Simulation summary

Compound; Symmetry; Case; Method; Remark; Result
tetragonal Ca4YAg5; P4/mmm, No. 123; -; r²SCAN; -; formation enthalpy -0.29 eV atom⁻¹
rhombohedral LiNbF6; R-3, No. 148; holes; r²SCAN+SOC; The holes are so heavy that they may hop rather than move in bands, which the calculation assumes; "900 K Seebeck coefficient when doped to 1e+18 carriers per cubic centimeter 953 μV/K; 900 K Seebeck coefficient when doped to 1e+19 carriers per cubic centimeter 755 μV/K; 900 K Seebeck coefficient when doped to 1e+20 carriers per cubic centimeter 556 μV/K; 900 K Seebeck coefficient when doped to 1e+21 carriers per cubic centimeter 358 μV/K"